DFT results

| formula | space group | functional | result |
|---|---|---|---|
| CsBe₄As₃ | P4/mmm | PET-OMAD-S (machine-learned potential) | lowest optical-branch frequency at the BZ center (negative for an imaginary mode) 59.68 cm-1; average linear thermal expansion coefficient at 300 K 21.01 ppm/K; α_⊥c(300 K) 12.24 ppm/K; c-axis coefficient of thermal expansion (CTE) at 300 K 38.55 ppm/K; mean Gruneisen parameter ⟨γ⟩ (300 K) 1.582; C_p at 300 K 175.60 J/(mol K) |
| TiPtSi | P-62m | DFT-PBEsol | lowest optical-branch frequency at the BZ center (negative for an imaginary mode) 72.64 cm-1; average linear thermal expansion coefficient at 300 K 8.015 ppm/K; mean Gruneisen parameter ⟨γ⟩ (300 K) 1.944; C_p at 300 K 67.71 J/(mol K); entropy S at T = 298.15 K 83.64 J/(mol K) |
| CaMg₅P₄ | P-3m1 | DFT-PBEsol | lowest optical-branch frequency at the BZ center (negative for an imaginary mode) 90.83 cm-1; direction-averaged optical dielectric constant 8.716; average linear thermal expansion coefficient at 300 K 14.33 ppm/K; mean Gruneisen parameter ⟨γ⟩ (300 K) 1.444; C_p at 300 K 227.4 J/(mol K); entropy S at T = 298.15 K 262.2 J/(mol K) |
| InPS | P21/m | DFT-PBEsol | lowest optical-branch frequency at the BZ center (negative for an imaginary mode) 46.70 cm-1; average linear thermal expansion coefficient at 300 K 13.81 ppm/K; mean Gruneisen parameter ⟨γ⟩ (300 K) 1.416; C_p at 300 K 70.35 J/(mol K); entropy S at T = 298.15 K 96.03 J/(mol K) |
| Hf₃TaC₄ | Pmmm | DFT-PBEsol | lowest optical-branch frequency at the BZ center (negative for an imaginary mode) 117.7 cm-1; average linear thermal expansion coefficient at 300 K 5.303 ppm/K; mean Gruneisen parameter ⟨γ⟩ (300 K) 1.690; C_p at 300 K 150.96 J/(mol K); entropy S at T = 298.15 K 157.76 J/(mol K) |
| GeSi3 | P-6m2 | DFT-PBEsol | lowest optical-branch frequency at the BZ center (negative for an imaginary mode) 68.35 cm-1; average linear thermal expansion coefficient at 300 K 2.856 ppm/K; α_⊥c(300 K) 2.685 ppm/K; c-axis coefficient of thermal expansion (CTE) at 300 K 3.198 ppm/K; mean Gruneisen parameter ⟨γ⟩ (300 K) 0.448; C_p at 300 K 83.24 J/(mol K) |
| MgCdSeTe | I2₁2₁2₁ | DFT (r2SCAN) | lowest optical-branch frequency at the BZ center (negative for an imaginary mode) 47.46 cm-1; average linear thermal expansion coefficient at 300 K 4.995 ppm/K; mean Gruneisen parameter ⟨γ⟩ (300 K) 0.520; C_p at 300 K 95.12 J/(mol K); entropy S at T = 298.15 K 161.24 J/(mol K) |
| HfPbO₄ | Pmmm | DFT (r2SCAN) | lowest optical-branch frequency at the BZ center (negative for an imaginary mode) 46.77 cm-1; average linear thermal expansion coefficient at 300 K 3.061 ppm/K; mean Gruneisen parameter ⟨γ⟩ (300 K) 0.683; C_p at 300 K 118.44 J/(mol K); entropy S at T = 298.15 K 134.40 J/(mol K) |